DFT results

Li2TaNbO6 [R3, no. 146] by MACE-MPA-0 (machine-learned potential) → volume of the unit cell (hexagonal axes) 329.3 Å³, number of formula units Z 3
Ca2PbSiN4 [I-42m, no. 121] by r²SCAN → unit cell volume (16 atoms) 241.1 Å³
K3CoBr6 [P21/c] by r²SCAN+U+rVV10 → volume of the unit cell (20 atoms) 632.6 Å³
WSi [Cmmm, no. 65] by PET-OMat-S (machine-learned potential) → unit cell volume (4 atoms) 58.40 Å³
Mg3MoN4 [P63mc, no. 186] by r²SCAN → unit cell volume 204.2 Å³, number of atoms in the cell 16, volume per atom 12.76 Å³
Na2NiPd2O6 [C2/m, no. 12] by r²SCAN+U → conventional cell volume (Z = 2) 255.2 Å³
MgTaON [P63mc, no. 186] by r²SCAN → volume of the conventional unit cell 80.72 Å³, number of atoms in the cell 8
Cs2IrOCl5 [Cmcm, no. 63] by r²SCAN → unit-cell volume 1037 Å³, number of atoms in the cell 36, volume per atom 28.79 Å³
TlAgHfSe2S [P21/m] by r²SCAN+rVV10 → cell volume (Z = 2) 288.4 Å³
PrMgGe [P4/nmm] by r²SCAN → unit cell volume (6 atoms) 144.5 Å³, volume per atom 24.09 Å³
shandite-type Rh3In2S2 by rev-vdW-DF2 → unit-cell volume (hexagonal axes) 381.2 Å³, number of formula units Z 3, volume per atom 18.15 Å³
Fe2Co7 [P-62m] by GGA-PBEsol → cell volume V 94.93 Å³, number of formula units Z 1
Ta3W2Si3 [Imm2, no. 44] by r²SCAN → unit cell volume 253.8 Å³, number of atoms in the cell 16
Cs4PdSn4 [P3, no. 143] by r²SCAN → volume of the conventional unit cell (Z = 1) 406.4 Å³
MgCd4Se5 [I-4] by r²SCAN+rVV10 → unit-cell volume 557.8 Å³, number of formula units Z 2
Sc3Pd2Al4 [P-6, no. 174] by GGA-PBEsol → conventional cell volume 157.7 Å³, number of atoms in the cell 9, volume per atom 17.52 Å³
FeB-type MnB by r²SCAN → unit cell volume (Z = 4) 66.56 Å³, volume per atom 8.320 Å³
CaAs2O6 [P-31m, no. 162] by r²SCAN → cell volume V 103.7 Å³, number of atoms in the cell 9
Cu5ZnGe6O18 [P2/m, no. 10] by r²SCAN → unit cell volume (30 atoms) 365.1 Å³
FeCo3Mn4 [Im-3m] by r²SCAN+rVV10 (remark: doubtful) → unit cell volume 185.5 Å³, number of atoms in the cell 16
Ag4PbMg13In2Te20 [I-4] by r²SCAN+rVV10 → cell volume (Z = 2) 2680 Å³
SrIn5Al [P4/mmm, no. 123] by r²SCAN → cell volume 187.6 Å³, number of atoms in the cell 7, volume per atom 26.80 Å³
CdGe15Si16S48 [P1, no. 1] by r²SCAN+D4 → conventional cell volume (80 atoms) 1866 Å³, volume per atom 23.32 Å³
BaCu4S3 [Cmcm] by r²SCAN → cell volume (Z = 4) 554.9 Å³, volume per atom 17.34 Å³